First-principles data

According to r²SCAN, Cu2MgGeSe4 (I-42m) has a linear thermal expansion coefficient α_a at room temperature of 8.3 ppm/°C, a coefficient of linear thermal expansion (CLTE) parallel to b at room temperature of 8.3 ppm/°C and an axial thermal expansivity α_c at room temperature of 10.8 ppm/°C.

At the r²SCAN level, CaNb3O6 (Immm) shows a linear thermal expansion coefficient α_a at room temperature of 5.4 ppm/°C, a coefficient of linear thermal expansion (CLTE) parallel to b at room temperature of 11.2 ppm/°C and an axial thermal expansivity α_c at room temperature of 3.2 ppm/°C.

At the r2SCAN+rVV10 level, 2H-NbSe2 (P63/mmc) shows a linear thermal expansion coefficient α_a at room temperature of 6.6 ppm/°C, a coefficient of linear thermal expansion (CLTE) parallel to b at room temperature of 6.6 ppm/°C and an axial thermal expansivity α_c at room temperature of 12.0 ppm/°C.

According to r²SCAN, chalcopyrite CuAlSe2 (I-42d) has a linear thermal expansion coefficient α_a at room temperature of 10.5 ppm/°C, a coefficient of linear thermal expansion (CLTE) parallel to b at room temperature of 10.5 ppm/°C and an axial thermal expansivity α_c at room temperature of 5.4 ppm/°C.

According to r²SCAN, beryllium diphosphide (C2/c) has a linear thermal expansion coefficient α_a at room temperature of 5.3 ppm/°C, a coefficient of linear thermal expansion (CLTE) parallel to b at room temperature of 5.3 ppm/°C and an axial thermal expansivity α_c at room temperature of 4.7 ppm/°C.